## Y(TeO3)F (P21/m), (110) surface
r²SCAN results
γ_surf: 0.65 J/m²

## IrSnTh (P-62m, no. 189), (10-10) slab
LDA results
WF: 3.33 eV

## AlInMgS4 (P222, no. 16)
HSE results
remark: doubtful: it includes the strain energy of another functional's geometry
formation energy referenced to the P-42m phases of MgIn2S4 and MgAl2S4: -4.282 meV/atom

## copper indium telluride (CuInTe2) (R3m, no. 160)
HSE results
theoretical Eg: 0.00 eV
experiment: CuInTe2 (I-42d): band gap 0.97 eV (single crystal, 300 K, direct, n-type, In-annealed, optical absorption)

## Cs4NaPa3Se8 (R-3m, no. 166)
r²SCAN+rVV10 results
E_hull: 6 meV/atom
cohesive energy: 4.50 eV/atom
ρ_calc: 5.84 g cm⁻³
ΔEf with SOC: -1.589 eV/atom

## Ca3CuRh (P2_1/m, no. 11), +0.8% biaxial strain in the (100) plane
r²SCAN results
maximum first-shell Cu–neighbour separation r_max: 2.343 Å
strain perpendicular to the (100) plane: -0.836 %

## EuCuIn4 (Cmcm)
r²SCAN results
bandwidth of hyperbolic dispersion: 0.00 eV
mean ε2 over 800–2500 nm (interband only, no Drude term): 59

## lithium sulphide (Li2S) (P6_3/mmc, no. 194)
MPB, on r²SCAN with the gap of HSE06 results
shortest wavelength with anomalous dispersion in a waveguide: 695 nm

## CuNb2 (I4/mcm, no. 140), (101) slab, 13.3 Å film
HSE results
WF: 3.98 eV

## La0.8Mg0.2O1.4 on top of GaN
r²SCAN with hybrid band edges results
remark: a learned potential made the glass
VBO (GaN − La0.8Mg0.2O1.4): 0.346 eV

## MgCu2In2 (P-3m1)
r²SCAN results
ε′(633 nm): 16
imaginary relative permittivity (2nk) at 633 nm: 33

## CrO8P2Sr (C2/m, no. 12)
r²SCAN+U results
G: 53.7 GPa
Young's modulus: 132 GPa
Poisson's ratio: 0.23
ρ_calc: 3.68 g cm⁻³
B: 71.0 GPa
universal anisotropy: 0.62

## K2BiIO6 (Fm-3m)
r²SCAN results
Vzz(K): 0.00 ×10²¹ V/m²
Vzz(Bi): 0.00 ×10²¹ V/m²
Vzz(I): 0.00 ×10²¹ V/m²
Vzz(O): 16.6 ×10²¹ V/m²
asymmetry parameter η of the O EFG tensor: 0.00
magnitude of CQ(O): 10.3 MHz

## FeSb2Zr6 (P-62m, no. 189)
MACE-MPA-0 (machine-learned potential) results
ΔEf: -0.54 eV/atom

## CuPd5Pt2 (I4/mmm, no. 139)
r²SCAN results
density of states at the Fermi energy: 1.55 per eV per atom

## HfO4Sn (Cmmm, no. 65), H interstitial (H_i), in the growth that favours it most
r²SCAN with HSE06 band edges results
E_form at the VBM (q = +1): -1.87 eV
E_form at the VBM (q = 0): 2.22 eV
E_form at the VBM (q = -1): 6.89 eV

## K4LaNp3S8 (R-3m, no. 166)
r²SCAN+rVV10 results
mh (∥ ab): 1.1 m₀
hole effective mass along c: 20 m₀

## Ir2Si3Ti3 (Cmcm, no. 63)
r²SCAN results
R(450 nm): 49 %
R(550 nm): 53 %
R(633 nm): 54 %
R(650 nm): 54 %

## RbTlPdBr4 (Pmmm)
r²SCAN+rVV10 results
electron effective mass: 0.83 m₀

## C2InLiN4 (Pbcn, no. 60)
r²SCAN results
elastic stiffness constant C44: 29.5 GPa
elastic stiffness constant C55: 10.5 GPa
elastic stiffness constant C66: 9.7 GPa

## O2SnZn (C2/m, no. 12), at 300 K
r²SCAN results
frequency ω at which the normalized cumulative κL reaches 50%: 54 cm^-1
frequency ω at which the normalized cumulative κL reaches 90%: 150 cm^-1

## InI(010) with a Sc2O3(100) overlayer
r²SCAN+rVV10 with HSE06 band edges results
VBO (Sc2O3 − InI): -3.17 eV
CBO (Sc2O3 − InI): 1.09 eV

## double perovskite barium nickel tungstate
r²SCAN+U results
bulk/shear modulus ratio: 1.89
speed of sound (longitudinal): 5.66 km s⁻¹
transverse speed of sound: 3.16 km s⁻¹
average sound velocity: 3.51 km s⁻¹
characteristic Debye temperature Θ: 442 K
κ_min: 1.2 W/mK

## BaCuLaS3 (Pnma, no. 62), at 300 K
r²SCAN+rVV10 results
frequency ω at which the normalized cumulative κL reaches 50%: 45 cm^-1
frequency ω at which the normalized cumulative κL reaches 90%: 108 cm^-1